rhombohedral HfPd3K2Se6 (space group R-3m); DFT-r2SCAN; unit cell volume (hexagonal axes) 927.0 Å³; number of formula units Z 3
tetragonal In2Pd (space group I4/mcm); DFT-r2SCAN; unit cell volume (12 atoms) 246.0 Å³; volume per atom 20.50 Å³
trigonal BiIn2Ni2 (space group P3m1); DFT-PBE; unit cell volume (10 atoms) 200.9 Å³
In2GaAlAs4 (space group Pm); DFT (LDA); unit cell volume 199.0 Å³; number of formula units Z 1
monoclinic Ga2InAlCu2Ag2Se4Te4 (space group C2); CHGNet 0.3.0 (machine-learned potential); unit cell volume 878.8 Å³; number of formula units Z 2
MnB4 (space group P21/c); DFT-r2SCAN; unit cell volume (20 atoms) 144.0 Å³
rhombohedral Ga5P3AsSb (space group R3m); GFN1-xTB (tight binding); unit cell volume (hexagonal axes) 720.1 Å³; number of formula units Z 3
La2N (space group P4/mmm); DFT-PBEsol; unit cell volume 69.55 Å³; number of atoms in the cell 3
monoclinic HgCd2MgSeTe3 (space group Cm); DFT-r2SCAN; unit cell volume 532.8 Å³; number of formula units Z 2
tetragonal Hg5CdMg2S8 (space group I-42m); vdW-DF2; unit cell volume 889.5 Å³; number of atoms in the cell 32; volume per atom 27.80 Å³
D022 Al3Nb; rev-vdW-DF2; unit cell volume 128.2 Å³; number of formula units Z 2; volume per atom 16.03 Å³
monoclinic PaIn2Br4Cl2 (space group C2/m); r2SCAN+rVV10; unit cell volume 595.6 Å³; number of atoms in the cell 18